With N12, we obtain for pyrite-type SiN$_{2}$ a lowest q = 0 optical phonon frequency ν$_{opt}$ (minus sign if imaginary) of 416.3 cm-1, a mean clamped-ion dielectric constant of 5.404, a directionally averaged long-wavelength refractive index of 2.325 and a birefringence n$_{∥}$ − n$_{⊥}$ relative to the optic axis of 0.000.

With SevenNet-l3i5 (machine-learned potential), we obtain for Ta3W2Co (P4/mmm) a lowest q = 0 optical phonon frequency ν$_{opt}$ (minus sign if imaginary) of 57.33 cm-1.

Calculations on LaRh2GaGe (I4mm) with PET-OMAD-S (machine-learned potential) yield a lowest q = 0 optical phonon frequency ν$_{opt}$ (minus sign if imaginary) of 100.2 cm-1.

Calculations on Y3As4 (I-43d) with PET-OMat-S (machine-learned potential) yield a lowest q = 0 optical phonon frequency ν$_{opt}$ (minus sign if imaginary) of 23.54 cm-1.